DFT results

When the (110) face of LiCd2InSe4 (space group Pmn2_1) is calculated with r²SCAN, the E_surf is 0.3 J m-2.

When In4GaP3As2 (space group R3m) is calculated with GGA-PBEsol, the lowest optical phonon frequency at Γ (imaginary shown as negative) is 33.24 1/cm.

When Ra2Mg(BO3)2 (space group R-3m) is calculated with r²SCAN, the mean Ra Bader volume is 24.6 Å3, the mean Mg Bader volume is 4.9 Å3, the mean B Bader volume is 1.6 Å3 and the mean O Bader volume is 14.7 Å3.

When Sc6CrIr5 (space group Immm) is calculated with r²SCAN, the lattice constant a is 4.564 Å, the length of lattice vector b is 6.497 Å, the unit-cell edge length c is 13.72 Å, the density ρ is 10.47 g/cm^3, the mean distance to the closest neighbouring atom is 2.786 Å and the d_min(Ir–first shell) is 2.773 Å.

When TiVO4 (space group C2) is calculated with r2SCAN+U, the effective density of states at the valence band edge at 300 K is 4.3e+19 cm⁻³, the separation of the two highest valence bands in the VBM spin channel is 0.02 eV and the separation of the valence-band edges of the two spin channels is 1.56 eV.

When Bi2OS2 (space group P4/nmm) ([001]–[100] shear strain: +4.5%) is calculated with r2SCAN+D3(BJ), the lowest optical phonon frequency at Γ (imaginary shown as negative) is 24.06 1/cm.

When TiRh3 (space group Pm-3m) is calculated with GGA-PBEsol, the heat of formation is -0.6 eV per atom.

We ran r²SCAN on Rb2C2O4 (space group Pbam) and found that its electron DOS effective mass is 1.6 m0, its effective density of states for electrons at T = 300 K is 5.2e+19 cm⁻³, its gap to the next-higher conduction band is 0.03 eV, its hole effective mass is 6.2 m0, its hole DOS effective mass is 8.7 m0 and its effective density of states at the valence band edge at 300 K is 6.4e+20 cm⁻³.

We ran r²SCAN on Sc2CuAg (space group P4/mmm) (remark: doubtful) and found that its DOS near E_F (about ±0.2 eV) is 0.695 states/eV per atom and its average band velocity magnitude at E_F is 4.075 10⁵ m/s.

When Cu2MgSiTe4 (space group I-42m) is calculated with HSE, the hole Fermi surface complexity factor (HSE06) is 1.5, the smallest principal hole effective mass (HSE06) is 0.41 m0, the HSE06-calculated hole mass m_h along the highest-mass direction is 0.47 m0, the min[E_VB1(k) − E_VB2(k)] for the top two valence bands near the VBM (HSE06) is 0.02 eV, the assured valence-band Fermi surface complexity factor N_v*K* from HSE06 is 1.5 and the assured hole DOS mass m_dh calculated with the HSE06 hybrid functional is 0.59 m0.

We ran r²SCAN on BaLa2MgRu (space group P4/mmm) and found that its CIELAB lightness is 78, its CIE 1976 a* coordinate is 0.00, its b* is 6 and its chroma in the CIE L*a*b* colour space is 6.

When VGa4 (space group Im-3m) (in the MnGa4 lattice) is calculated with r²SCAN, the magnetic moment per atom is 0.2 Bohr magnetons per atom.

We ran r²SCAN on CrB-type ZrAl (space group Cmcm) and found that its mean Zr on-site force constant is 140 N/m and its mean Al on-site force constant is 130 N/m.

We ran r2SCAN + SOC on MnFeNi6 (space group P4/mmm) and found that its magnetocrystalline anisotropy constant is -0.059 MJ/m³, its magnetic anisotropy ΔE is -0.0041 meV per magnetic atom and its spin-only saturation magnetization μ₀M_s is 1.44 T.

We ran r2SCAN+rVV10 on a film of gold(001) on niobium pentoxide (111) and found that its interfacial spacing d is 2.06 Å.

When KZn2TlSb2 (space group P-3m1) is calculated with HSE, the calculated minimum direct band gap is 1.18 eV, the calculated E_g^SOC is 0.69 eV and the calculated direct band gap with SOC is 1.05 eV.

When Zr9Nb4O3 (space group P63/mmc) is calculated with r²SCAN, the mean net atomic charge of Zr from Bader analysis is 0.85 e, the mean net atomic charge of Nb from Bader analysis is -0.79 e and the mean net atomic charge of O from Bader analysis is -1.49 e.

We ran r2SCAN+rVV10 with HSE06 band edges on Cmc21 Gd3GaO6(110) on F-43m GaSb(110) (remark: 4f levels left out) and found that its valence-band offset (Gd3GaO6 minus GaSb) is -2.56 eV and its conduction-band offset (Gd3GaO6 minus GaSb) is 2.15 eV.

We ran r2SCAN+rVV10 on a film of cubic ScPtSb(100) on NaCl-type sodium iodide (100) and found that its interfacial work of separation is 0.789 J m-2, its shortest interatomic distance across the interface is 3.06 Å and its interface dipole potential step ΔV is 1.47 eV.

When cobalt/AlGaAs2(001) is calculated with r2SCAN with HSE06 band edges (remark: this method failed a lab check: a barrier's change between two contacts on one III–V crystal; this method failed a lab check: a barrier's change between two nitrides or other such compounds on Si or Ge), the Schottky barrier to the conduction band is 1.06 eV and the Schottky barrier to the valence band is 0.68 eV.

We ran r²SCAN on Cu (space group P6/mmm) and found that its spectral reflectance R(λ) at 450 nm is 65 %, its spectral reflectance R(λ) at 550 nm is 70 %, its spectral reflectance R(λ) at 633 nm is 69 % and its spectral reflectance R(λ) at 650 nm is 69 %.

We ran r²SCAN on NiZnSn (space group P4/nmm) and found that its per-atom electron population of the occupied Ni(3d) states is 9.0, its occupied Ni 3d band center relative to the Fermi level is -1.90 eV, its per-atom electron population of the occupied Zn(3d) states is 10, its occupied Zn 3d band center relative to the Fermi level is -7.49 eV, its per-atom electron population of the occupied Sn(5s) states is 1.7 and its occupied Sn 5s band center relative to the Fermi level is -7.49 eV.

We ran r²SCAN on Sr3Lu4O9 (space group R3) (for T = 600 K) and found that its median mean free path Λ of thermal energy carriers is 36 nm, its median heat-carrier speed is 2.6 km/s and its median phonon scattering time for heat-carrying modes is 8.9 ps.

We ran r²SCAN on Na2Ba12Ni7O27 (space group P321) (remark: the magnetic order is undecided) and found that its maximum magnetic moment on an individual atom is 1.87 Bohr magnetons, its volume magnetization μ_0M is 0.07 T, its abs(P(E_F)) is 91 % and its FM stabilisation energy against the most favourable competing order is 3 meV per magnetic atom.